Simulation summary

cubic Ge₄Re₃Te₃ (Im3̄m, No. 229) by a learned potential, on a structure that the potential relaxed and DFT didn't => volume by a learned potential, on a structure that it relaxed and DFT didn't 18.82 Å³ per atom, formation energy by a learned potential, on a structure that it relaxed and DFT didn't 0.085 eV per atom, energy above rivals by a learned potential, on a structure that it relaxed and DFT didn't 168 meV per atom
monoclinic Ti₂Nb₃MoGa₂ (C2, No. 5) by a learned potential, on a structure that the potential relaxed and DFT didn't => volume by a learned potential, on a structure that it relaxed and DFT didn't 16.41 Å³ per atom, formation energy by a learned potential, on a structure that it relaxed and DFT didn't -0.237 eV per atom, energy above rivals by a learned potential, on a structure that it relaxed and DFT didn't 114 meV per atom
monoclinic RuWO₆ (P2, No. 3) by a learned potential, on a structure that the potential relaxed and DFT didn't => volume by a learned potential, on a structure that it relaxed and DFT didn't 11.94 Å³ per atom, formation energy by a learned potential, on a structure that it relaxed and DFT didn't -1.431 eV per atom, energy above rivals by a learned potential, on a structure that it relaxed and DFT didn't 88 meV per atom
cubic Zr₃Co₂ (P4₁32, No. 213) by a learned potential, on a structure that the potential relaxed and DFT didn't => volume by a learned potential, on a structure that it relaxed and DFT didn't 17.22 Å³ per atom, formation energy by a learned potential, on a structure that it relaxed and DFT didn't -0.023 eV per atom, energy above rivals by a learned potential, on a structure that it relaxed and DFT didn't 231 meV per atom
tetragonal FePt₆AlB (P4/nmm, No. 129) by a learned potential, on a structure that the potential relaxed and DFT didn't => volume by a learned potential, on a structure that it relaxed and DFT didn't 14.07 Å³ per atom, formation energy by a learned potential, on a structure that it relaxed and DFT didn't -0.380 eV per atom, energy above rivals by a learned potential, on a structure that it relaxed and DFT didn't 64 meV per atom
monoclinic SbSe₂ (C2/m, No. 12) by a learned potential, on a structure that the potential relaxed and DFT didn't => volume by a learned potential, on a structure that it relaxed and DFT didn't 25.74 Å³ per atom, formation energy by a learned potential, on a structure that it relaxed and DFT didn't -0.216 eV per atom, energy above rivals by a learned potential, on a structure that it relaxed and DFT didn't 22 meV per atom